Formula  Symmetry  Case  Method  Result
PtNiFe2  P4/mmm  -  SevenNet-0 (machine-learned potential)  softest optical mode frequency at q = 0 (negative if unstable) 60.55 cm^-1
Ba2Mg3Ge  R-3m  -  hybrid DFT (HSE06)  softest optical mode frequency at q = 0 (negative if unstable) 46.18 cm^-1
Sc2S2Se  R-3m  -  rev-vdW-DF2  softest optical mode frequency at q = 0 (negative if unstable) 84.12 cm^-1
InSc3Sr2O8  Cm  biaxial ε_∥ = +2.25%, (100) plane  DFT-PBEsol  softest optical mode frequency at q = 0 (negative if unstable) 76.92 cm^-1
Al4Ga3As7  I-4m2  -  DFT (r2SCAN)  softest optical mode frequency at q = 0 (negative if unstable) 51.39 cm^-1; lattice thermal conductivity (κ_xx + κ_yy + κ_zz)/3 at room temperature 35.18 W m-1 K-1; basal-plane (⊥ c) lattice thermal conductivity at room temperature 41.56 W m-1 K-1; lattice thermal conductivity (κ_xx + κ_yy + κ_zz)/3 at room temperature with one isotope per element 35.64 W m-1 K-1
Ti4ZrN4  I4/m  -1.5% biaxial strain in the (001) plane  DFT (r2SCAN)  softest optical mode frequency at q = 0 (negative if unstable) 188.9 cm^-1
SnCu5Sb  P4/mmm  -  PET-OMat-S (machine-learned potential)  softest optical mode frequency at q = 0 (negative if unstable) 73.82 cm^-1
In3GaNAs3  P3m1  -  optB88-vdW  softest optical mode frequency at q = 0 (negative if unstable) 36.13 cm^-1
TaAg3SSe3  R3m  -  DFT-PBEsol  softest optical mode frequency at q = 0 (negative if unstable) 42.29 cm^-1; mean electronic dielectric constant ε_∞ 5.612; directionally averaged long-wavelength refractive index 2.369; Δn (n_e − n_o) 0.029
LiRbTeBr6  P312  -  DFT-PBEsol  softest optical mode frequency at q = 0 (negative if unstable) 27.28 cm^-1; mean electronic dielectric constant ε_∞ 3.713; directionally averaged long-wavelength refractive index 1.927; Δn (n_e − n_o) -0.233
InNi3Al2  R-3m  -  DFT-PBEsol  softest optical mode frequency at q = 0 (negative if unstable) -87.59 cm^-1
Zn2ScAl3O8  R-3m  -  MACE-MPA-0 (machine-learned potential)  softest optical mode frequency at q = 0 (negative if unstable) 160.5 cm^-1
BaCo2Ge2  I4/mmm  on the lattice of CaCo2Ge2  DFT (r2SCAN)  softest optical mode frequency at q = 0 (negative if unstable) 159.8 cm^-1
Mg3Cd2S3Se2  R3m  -  Hartree-Fock  softest optical mode frequency at q = 0 (negative if unstable) 32.52 cm^-1
K3CsCl4  Cmmm  biaxial ε_∥ = +1.5%, (010) plane  PET-OMAD-S (machine-learned potential)  softest optical mode frequency at q = 0 (negative if unstable) 46.65 cm^-1
LaCaS2F  P4/nmm  -  DFT (r2SCAN)  softest optical mode frequency at q = 0 (negative if unstable) -25.63 cm^-1
monoclinic copper germanium sulfide  -  -  PET-MAD-S 1.6 (machine-learned potential)  softest optical mode frequency at q = 0 (negative if unstable) 61.58 cm^-1
Sn4PdCo2  R-3m  under biaxial strain of +2.25% in the (0001) plane, other dimensions fixed  MACE-MPA-0 (machine-learned potential)  softest optical mode frequency at q = 0 (negative if unstable) 72.50 cm^-1
YKSTe  R3m  -  HISS  softest optical mode frequency at q = 0 (negative if unstable) 96.11 cm^-1
ScBN2  P2/m  -  PET-OMat-S (machine-learned potential)  softest optical mode frequency at q = 0 (negative if unstable) -473.3 cm^-1
CrB-type zirconium monosilicide  -  -1.2% strain applied along the [010] axis  HISS  softest optical mode frequency at q = 0 (negative if unstable) 165.5 cm^-1
Cu2TaAg  P-6m2  -  hybrid DFT (HSE06)  softest optical mode frequency at q = 0 (negative if unstable) 50.50 cm^-1
Al3NiHf2  R-3m  -  DFT (r2SCAN)  softest optical mode frequency at q = 0 (negative if unstable) 119.2 cm^-1
LaHBrI  R3m  at 1.5 GPa  rVV10  softest optical mode frequency at q = 0 (negative if unstable) 83.68 cm^-1
Au2LaB2C  I4/mmm  -  DFT-PBEsol  softest optical mode frequency at q = 0 (negative if unstable) 51.99 cm^-1
Mo4TiSc  F-43m  -  hybrid DFT (HSE06)  softest optical mode frequency at q = 0 (negative if unstable) 182.3 cm^-1
TiSc2N3  I4/mmm  -  DFT-PBEsol  softest optical mode frequency at q = 0 (negative if unstable) 245.2 cm^-1
PtCdF6  R-3  -  DFT-PBEsol  softest optical mode frequency at q = 0 (negative if unstable) 110.5 cm^-1
Sn3WS5Se3  Pm  -  r²SCAN+rVV10  softest optical mode frequency at q = 0 (negative if unstable) 42.38 cm^-1
Sc2Cd  P63/mmc  -  hybrid DFT (HSE06)  softest optical mode frequency at q = 0 (negative if unstable) 83.71 cm^-1
Mn3Ge  Fm-3m  -  MACE-MPA-0 (machine-learned potential)  softest optical mode frequency at q = 0 (negative if unstable) 160.1 cm^-1
dimolybdenum nitride  R-3m  -  hybrid DFT (HSE06)  softest optical mode frequency at q = 0 (negative if unstable) 133.1 cm^-1